Crystal, Space group, Method, Remark, Result
FeNi4Pt, #12, DFT (r2SCAN), -, plasma frequency 5.63 eV; rms Fermi velocity 4.96 ×10⁵ m/s; resistivity times mean free path 9.73 ×10⁻¹⁶ Ω m²; lowest plasma frequency 5.49 eV; highest plasma frequency 5.87 eV; resistivity times mean free path along best axis 8.97 ×10⁻¹⁶ Ω m²
amorphous (In2O3)0.351(SnO2)0.378(ZnO)0.27, -, r2SCAN+rVV10, a learned potential made the glass; this method failed its lab check; its conductivities tend to be low, Allen-Feldman thermal conductivity at 300 K 0.782 W/(m K); thermal diffusivity at 300 K 0.312 mm²/s